Calculated properties

We ran r2SCAN on V5S4 [I4/m] and found that its net spin moment is 0.00 Bohr magnetons per atom.
We ran r2SCAN+rVV10 on C13H17NO3 [P-1] and found that its energy separation ΔE to the next valence band is 0.02 eV.
When interstitial H in CaBi6V4O20 [P-1] is calculated with HSE06, the (+1/0) donor level above the valence band is 2.56 eV and the (+1/0) donor level below the conduction band is 1.42 eV.
When Pd17Ga5Th10O18 [I4/mmm] is calculated with r2SCAN, the ΔH_f is -2.49 eV per atom.
When kukharenkoite-(Ce) (Ba2Ce(CO3)3F) is calculated with r2SCAN+U, the Ce local moment is 0.95 μB.
We ran r2SCAN+U on CsPuI6 [P-1] and found that its net spin moment is 0.00 Bohr magnetons per atom.
When VCr2C [Cmcm] is calculated with r2SCAN, the phonon free energy at 50 K is 62 meV atom⁻¹, the phonon free energy at 100 K is 61 meV atom⁻¹, the phonon free energy at 200 K is 53 meV atom⁻¹, the phonon free energy at 298 K is 38 meV atom⁻¹, the phonon free energy at 600 K is -46 meV atom⁻¹ and the phonon free energy at 1000 K is -213 meV atom⁻¹.
When the (110) facet of Ag2HgGeTe4 [I-4] (top layer Te, then AgHg, from the bulk band edges) is calculated with r2SCAN+rVV10, the surface EA is 5.36 eV.
We ran r2SCAN on LaYCo [Immm] (+0.8% uniaxial strain along [100]) and found that its atomic volume is 26.2 A^3/atom.
When Sc3Sb2Te [Immm] is calculated with r2SCAN, the TCR at 300 K is 0.37 % per K, the ρ(77 K) is 2.9 μΩ-cm, the lowest 8 nm nanowire resistivity among the three axes at 300 K is 34 μΩ-cm, the current-weighted electron mean free path at 300 K is 11 nm, the τ_Drude (300 K) is 17 fs and the electronic thermal conductivity LσT at 300 K (Wiedemann–Franz) is 35 W/mK.
When Zn5Se2Te3 [R3m] is calculated with Stillinger-Weber (force field) (remark: without LO-TO splitting), the ω_max(Γ) is 317 1/cm.
We ran r2SCAN+rVV10 on P42/mmc PtS(110) on C2/c Nb2O5(001) and found that its ideal work of separation (W_sep) is 0.46 J/m², its minimum distance across the interface d_min is 2.04 angstrom and its dipole-induced potential shift at the interface is 0.11 eV.
When a random alloy of Si0.969C0.031 [Fd-3m] is calculated with r2SCAN, the average NN distance d(Si–Si) is 2.35 angstrom and the average first-neighbour Si–C interatomic distance is 2.01 angstrom.
We ran r2SCAN+rVV10 on MgHgTe2 [R3m] and found that its energy above the convex hull is 11 meV atom⁻¹, its cohesive energy E_c is 2.48 eV per atom, its calculated density is 5.86 g/cc and its SOC-corrected formation energy is -0.587 eV per atom.
When the (01-2) facet of Pd(AsF6)2 [P-1] (top layer a half-occupied layer of F, then a half-occupied layer of F, a half-occupied layer of PdAs2, a half-occupied layer of F, a half-occupied layer of F and 2 F) is calculated with r2SCAN+rVV10, the surface energy σ is 0.30 J/m².
When C10H18Cl4CoN2O2 [P-1] is calculated with HSE06, the calculated electronic band gap is 4.58 eV.
When Yb2GaPO6 [I4/m] is calculated with r2SCAN, the magnetisation μ_0M is 0.031 T and the DOS spin polarization at E_F is -93 %.
We ran r2SCAN+rVV10 on monoclinic molybdenum ditelluride and found that its stiffness coefficient c46 is -1.5 GPa.
We ran r2SCAN on ZnAl5 [P4/mmm] and found that its atomic volume is 15.7 A^3/atom.
When TbMn6Sn6 [P6/mmm] is calculated with r2SCAN, the distance between the nearest manganese and tin atoms is 2.79 angstrom and the distance between the nearest terbium and tin atoms is 3.07 angstrom.
When inverse spinel copper cobaltite [Imma] (at 600 K) is calculated with r2SCAN+U, the cubic-to-harmonic force ratio in percent at classical thermal displacements is 22, the percentage contribution of four-phonon processes to the scattering of heat-carrying phonons is 7 and the coherences' conductivity κ_C as a percentage of total lattice thermal conductivity is 3.
We ran r2SCAN on Nb2VGa3F18 [P-1] (remark: doubtful) and found that its electron band mass is 4.41 mₑ.
When Co4As3S5 [R3] is calculated with r2SCAN, the calculated density is 6.03 g/cc.
When K3Na2SnP3 [Cmce] is calculated with r2SCAN+rVV10, the electron effective mass along [100] is 0.24 mₑ, the m_e*[001] is 0.27 mₑ and the electron mass parallel to the b-axis is 0.27 mₑ.
We ran r2SCAN on As substituting for Se in KGaSe2 [C2/c] (1 in 16) and found that its total magnetic moment per cell is 1 μB and its highest spin magnetic moment among all atomic sites is 0.419 μB.
When Ta6VAl [Pm-3] is calculated with r2SCAN, the unscreened plasma energy of the conduction electrons is 3.26 eV, the lowest plasmon excitation energy is 20.79 eV, the plasmonic figure of merit −ε′/ε″ at 633 nm is 0.17, the solar absorptivity of the opaque material is 35 %, the luminous transmittance of a 10 nm thick film is 17 % and the interband ε_2 averaged over 800–2500 nm is 60.
We ran r2SCAN on cubic double perovskite barium magnesium rhenium oxide (remark: has imaginary modes) and found that its lowest phonon frequency ω_min (imaginary shown as negative) is -384 1/cm.
We ran r2SCAN+rVV10 on K3LaCe2Se6 [C2/m] and found that its electron effective mass along [100] is 14 mₑ, its electron mass parallel to the b-axis is 14 mₑ and its electron effective mass perpendicular to the ab plane is 40 mₑ.
When C6H10 [P-1] is calculated with r2SCAN+rVV10, the energy above the convex hull is 98 meV atom⁻¹, the cohesive energy E_c is 4.45 eV per atom and the calculated density is 1.14 g/cc.
When Ba2ZnHfS5 [Cmc21] is calculated with r2SCAN+rVV10, the hydrostatic pressure coefficient of the energy gap is -44.9 meV/GPa, the calculated derivative of the band gap with respect to ln V is 2.28 eV, the calculated derivative of the smallest direct gap with respect to ln V is 1.90 eV and the bulk modulus is 50.8 GPa.
We ran r2SCAN on MgTiSn4 [I4/mcm] and found that its Ti 3d PDOS at E_F (states/eV/Ti atom) is 1.36, its Sn 5s PDOS at E_F (states/eV/Sn atom) is 0.044 and its Sn 5p PDOS at E_F (states/eV/Sn atom) is 0.48.
We ran r2SCAN on the (001) facet of germanium-III (top layer Ge, then Ge, from the bulk band edges) and found that its E_vac − E_VBM is 5.23 eV. Measurements on Ge (Fd-3m) find a surface ionisation energy of 4.8 eV (300 K, photoelectric threshold).